[r²SCAN] Pb₂ZrTiO₆ (P4mm, tetragonal) (remark: signs depend on the cell's orientation): Pockels tensor component r51 (electronic part) = 1.38 pm/V, Pockels tensor component r13 (electronic part) = 1.30 pm/V, Pockels tensor component r33 (electronic part) = -0.05 pm/V
[r2SCAN and r2SCAN+rVV10] WMoS4 (Cmm2) (remark: signs depend on the cell's orientation): Pockels tensor component r13 (electronic part) = -0.30 pm/V, Pockels tensor component r51 (electronic part) = -0.30 pm/V, Pockels tensor component r33 (electronic part) = 0.20 pm/V, Pockels tensor component r23 (electronic part) = 0.25 pm/V, Pockels tensor component r42 (electronic part) = 0.10 pm/V
[r2SCAN and r2SCAN+rVV10] HgBeTe₂ (Cm, monoclinic) (remark: signs depend on the cell's orientation): Pockels tensor component r42 (electronic part) = 3.32 pm/V, Pockels tensor component r11 (electronic part) = -4.46 pm/V, Pockels tensor component r31 (electronic part) = 2.54 pm/V, Pockels tensor component r62 (electronic part) = 2.37 pm/V, Pockels tensor component r23 (electronic part) = 3.52 pm/V, Pockels tensor component r21 (electronic part) = 2.23 pm/V
[r²SCAN] CaZn₃O₄ (Cm, monoclinic) (remark: signs depend on the cell's orientation): Pockels tensor component r13 (electronic part) = -1.30 pm/V, Pockels tensor component r51 (electronic part) = -1.28 pm/V, Pockels tensor component r33 (electronic part) = 1.13 pm/V, Pockels tensor component r23 (electronic part) = -0.41 pm/V, Pockels tensor component r62 (electronic part) = 0.61 pm/V, Pockels tensor component r21 (electronic part) = 0.59 pm/V
[r²SCAN] SbO₂F (Cc, monoclinic) (remark: signs depend on the cell's orientation): Pockels tensor component r31 (electronic part) = -1.63 pm/V, Pockels tensor component r11 (electronic part) = -1.74 pm/V, Pockels tensor component r33 (electronic part) = -1.67 pm/V, Pockels tensor component r53 (electronic part) = -1.58 pm/V, Pockels tensor component r21 (electronic part) = -0.57 pm/V, Pockels tensor component r62 (electronic part) = -0.50 pm/V
[r²SCAN] ScNbNi₂Sn₂ (R3m, rhombohedral) (remark: signs depend on the cell's orientation): Pockels tensor component r33 (electronic part) = -2.92 pm/V, Pockels tensor component r22 (electronic part) = -0.04 pm/V, Pockels tensor component r13 (electronic part) = 0.60 pm/V, Pockels tensor component r51 (electronic part) = 0.65 pm/V
[r²SCAN] ZnGa₄As₄S (R3m, rhombohedral) (remark: signs depend on the cell's orientation): Pockels tensor component r33 (electronic part) = 3.89 pm/V, Pockels tensor component r22 (electronic part) = -2.63 pm/V, Pockels tensor component r51 (electronic part) = -1.60 pm/V, Pockels tensor component r13 (electronic part) = -1.51 pm/V